Simulation summary

When N2UV (Pnma) is calculated with r²SCAN, the DOS at EF is 0.36 per eV per atom.
We ran r²SCAN on GaS8Zr4 (F-43m) and found that its DOS at EF is 0.50 per eV per atom.
When Cr2NiPd9 (P4/mmm) is calculated with r²SCAN, the DOS at EF is 1.45 per eV per atom.
We ran r²SCAN on As2IrSr (R-3m) and found that its DOS at EF is 0.40 per eV per atom.
We ran r²SCAN on Al4CuPd3 (R3) and found that its DOS at EF is 0.19 per eV per atom.
We ran r²SCAN on Th2Co (C2/m) and found that its DOS at EF is 0.89 per eV per atom.
When SnSr2Zn3 (Fmmm) is calculated with r²SCAN, the DOS at EF is 0.52 per eV per atom.
We ran r²SCAN on In2La2Si (Cmcm) and found that its DOS at EF is 0.42 per eV per atom.
When Po3Tl8 (C2/m) is calculated with r2SCAN+rVV10, the DOS at EF is 0.24 per eV per atom.
When PtZn2In (P63/mmc) is calculated with r²SCAN, the DOS at EF is 0.23 per eV per atom.
When CaCoSn2 (Cmcm) is calculated with r²SCAN, the DOS at EF is 0.40 per eV per atom.
When CoIr2Pd (R-3m) is calculated with r²SCAN, the DOS at EF is 1.22 per eV per atom.
We ran r²SCAN on ScRhIrAl (F-43m) and found that its DOS at EF is 0.090 per eV per atom.
We ran r²SCAN on CoPd9Ti2 (P4/mmm) and found that its DOS at EF is 0.59 per eV per atom.
When MnNbP (P2_1/m) is calculated with r²SCAN, the DOS at EF is 0.45 per eV per atom.
We ran r²SCAN on PdRuZr2 (P4/mmm) and found that its DOS at EF is 0.79 per eV per atom.